DFT results

With r2SCAN, we obtain for Ni1 Pa2 S5 Sc1 [Cmc21] a mean Bader charge (Ni) of 0.22 e, a mean Bader charge (Sc) of 1.75 e, a mean Bader charge (Pa) of 2.02 e and a mean Bader charge (S) of -1.20 e.

With r²SCAN+D3(BJ), we obtain for neutral F at an interstitial site in Pt2 Se10 Sn2 Ta1 [P-3m1] (45 atoms per supercell) a density of states within about 0.4 eV of the Fermi level of 0.143 states/eV per atom.

With PBEsol, we obtain for Al4 Cu2 Fe1 [R-3m] a density of states within about 0.2 eV of the Fermi level of 0.351 states/eV per atom and an energy relative to the R3m structure of -38.64 meV/atom.

Calculations on F on O's site next to P on Si's site in ZrSiO4 [I41/amd] with PBE0 (remark: some electrons of F_O–P_Si(-4) may be the host's own; the host may rearrange around F_O(-1); some electrons of P_Si(-3) may be the host's own) yield a binding energy (positive if they attract) (F_O(-1) + P_Si(-3) → F_O–P_Si(-4)) of 1.67 eV.

With rVV10, we obtain for lithium hexachlorohafnate (Li2HfCl6) [R-3] (uniaxially strained by -3% along [11-20]) a lowest optical phonon at the zone centre (negative if imaginary) of 82.94 cm⁻¹.

Calculations on Cu1 Ga2 Te4 [Aem2] with HSE06 yield a density of states within about 0.4 eV of the Fermi level of 0.390 states/eV per atom.

Calculations on cubic Laves phase PuAl2 with r2SCAN yield a mean Bader charge (Pu) of 0.79 e and a mean Bader charge (Al) of -0.39 e.

Calculations on YZr2N3 [I4/mmm] with HSE06 yield a calculated band gap of 0.00 eV.